r2SCAN+rVV10, against HSE06's band edges gives the H interstitial in B3 beryllium telluride a donor ionisation energy (EC − ED) of 1.81 eV, an EA − EV of 0.86 eV, an ionization energy of the deepest defect level, measured from the nearer band edge of 0.86 eV and a ΔE_form(H_i, q = +1) at the VBM of 1.56 eV. r2SCAN, against HSE06's band edges predicts that Co on Sn's site in TiSn7O16 (space group Immm) has a donor ionisation energy (EC − ED) of 2.63 eV, an EA − EV of 1.92 eV and an ionization energy of the deepest defect level, measured from the nearer band edge of 1.47 eV. r2SCAN, against HSE06's band edges gives a Fe atom occupying a Tm lattice site in Tm2BaO4 (space group Cmcm) (remark: 4f levels left out) a donor ionisation energy (EC − ED) of 2.91 eV, an EA − EV of 2.91 eV and an ionization energy of the deepest defect level, measured from the nearer band edge of 1.51 eV. r2SCAN, against HSE06's band edges gives the Co interstitial in Mo3Bi10O24 (space group C2) a donor ionisation energy (EC − ED) of 0.98 eV, an EA − EV of 3.26 eV and an ionization energy of the deepest defect level, measured from the nearer band edge of 1.54 eV. r2SCAN, against HSE06's band edges predicts that a Mn atom occupying a Fe lattice site in FeGeSi30 (space group P1) has a donor ionisation energy (EC − ED) of 0.67 eV, a classical energy barrier to non-radiative capture at the defect of 1.01 eV and an acceptor-related emission peak energy of 0.58 eV. r2SCAN, against HSE06's band edges gives a Bi atom occupying a Se lattice site in ordered Mg0.25Zn0.75Se (space group I-42m) a donor ionisation energy (EC − ED) of 2.01 eV, an EA − EV of 1.54 eV and an ionization energy of the deepest defect level, measured from the nearer band edge of 1.13 eV. r2SCAN, against HSE06's band edges predicts that the H interstitial in Ba3SiTe5 (space group Pna2_1) has a donor ionisation energy (EC − ED) of 1.15 eV, an EA − EV of 0.83 eV, an ionization energy of the deepest defect level, measured from the nearer band edge of 0.83 eV and a ΔE_form(H_i, q = +1) at the VBM of 0.41 eV. r2SCAN, against HSE06's band edges gives a Rh atom occupying a Sn lattice site in ilmenite-type magnesium metastannate (space group R-3) a donor ionisation energy (EC − ED) of 2.76 eV, an EA − EV of 2.76 eV and an ionization energy of the deepest defect level, measured from the nearer band edge of 1.76 eV. r2SCAN+rVV10, against HSE06's band edges predicts that interstitial H in Ge2TeS (space group P21/c) has a donor ionisation energy (EC − ED) of 0.40 eV, an EA − EV of 0.74 eV, an ionization energy of the deepest defect level, measured from the nearer band edge of 0.40 eV and a ΔE_form(H_i, q = +1) at the VBM of 0.78 eV. r2SCAN+rVV10, against HSE06's band edges gives interstitial P in In2AlSb3 (space group I-4m2) a donor ionisation energy (EC − ED) of 0.44 eV, an EA − EV of 0.50 eV and an ionization energy of the deepest defect level, measured from the nearer band edge of 0.44 eV. r2SCAN, against HSE06's band edges predicts that the C interstitial in barium tetratitanate (BaTi4O9) (space group Pmmn) has a donor ionisation energy (EC − ED) of 0.81 eV and an ionization energy of the deepest defect level, measured from the nearer band edge of 0.99 eV. r2SCAN, against HSE06's band edges predicts that a Sn atom occupying a Bi lattice site in ZrBi2O5 (space group Pnma) has a donor ionisation energy (EC − ED) of 0.84 eV, an EA − EV of 1.57 eV and an ionization energy of the deepest defect level, measured from the nearer band edge of 0.84 eV.